First-principles data

[PBEsol+DMFT] Zr2TiPt4Si4 in No. 71, +2.4% axial strain in the [010] direction: maximum dynamically screened moment of a d shell in the paramagnetic state = 0.268 μB, largest unscreened (instantaneous) d-shell local moment = 1.633 μB, m*/m_band = 1.124
[PET-OMat-S (machine-learned potential)] Sc4AuAg3 in P4/mmm: min. optical phonon freq. at Γ (imag. as negative) = 49.18 cm^-1
[r2SCAN] Tl2Mn3S6 in No. 12: thallium 6s density of states at the Fermi energy per eV per thallium atom = 0.058, thallium 6p density of states at the Fermi energy per eV per thallium atom = 0.17, manganese 3d density of states at the Fermi energy per eV per manganese atom = 0.43, sulfur 3p density of states at the Fermi energy per eV per sulfur atom = 0.37
[r2SCAN] LaMn2SiN in No. 63: √⟨u_a²⟩ of La at 298 K = 0.069 Å, RMS atomic displacement (La, b axis, 298 K) = 0.066 Å, rms displacement of La along c at 298 K = 0.072 Å, √⟨u_a²⟩ of Mn at 298 K = 0.075 Å, RMS atomic displacement (Mn, b axis, 298 K) = 0.069 Å, rms displacement of Mn along c at 298 K = 0.070 Å
[r2SCAN+rVV10 shifted to the HSE06 gap] molybdenum dibromide dioxide in No. 25: refractive index in the long-wavelength limit = 2.64, high-frequency relative permittivity = 6.98, long-wavelength birefringence = 0.862, birefringence value (Δn) at λ = 589 nm = 4.475, photon energy at which the direct absorption coefficient reaches 1 μm⁻¹ = 1.54 eV
[r2SCAN] rock-salt YSe in Fm-3m, (111) surface, ending in half a plane of Se over Y: half the trace of the surface stress tensor (tensile positive) = 1.3 N/m
[r2SCAN+rVV10] Cs2RbScCl6 in No. 225: occupied Cl 3p band centre relative to the VBM = -1.01 eV
[r2SCAN] Li4PdHfO6 in No. 5: electron effective mass m* = 2.50 m0
[r2SCAN+U+rVV10] Mn2VI6 in No. 12: DOS effective mass m*_DOS (holes) = 2.0 m0, effective density of states for holes at T = 300 K = 7e+19 per cm³, valence-band separation Ev1 − Ev2 within the VBM spin channel = 0.07 eV
[HSE06] ZnIrF6 in R-3, (10-11) surface, ending in half a plane of Zn over F, from the bulk band edges: surface ionization potential (IP) = 8.82 eV
[r2SCAN] Pd8Cu2Al in No. 12: average imaginary part of the interband relative permittivity (800–2500 nm) = 50
[r2SCAN+rVV10] Ba3In4Bi4 in Immm: density of states at the Fermi level with spin-orbit coupling = 0.26 per eV per atom
[r2SCAN+rVV10 with HSE06 band edges] orthorhombic dicalcium silicide (100) on cubic germanium telluride (100): VBO (film − the substrate) = -0.10 eV, CBO (film − the substrate) = 0.30 eV
[r2SCAN] bismuth oxyselenide in No. 139: average self-force constant of Bi = 131 N/m, average self-force constant of O = 127 N/m, average self-force constant of Se = 49 N/m
[r2SCAN+rVV10] cubic NiMnSb(111)/hexagonal boron nitride (0001) junction: shortest nearest-neighbor distance across the interface = 2.92 Å, dipole potential step across the interface = 0.926 eV
[r2SCAN] TbNiGe2 in Cmcm: shortest Ni–Ge distance = 2.28 Å, shortest Tb–Ge distance = 3.11 Å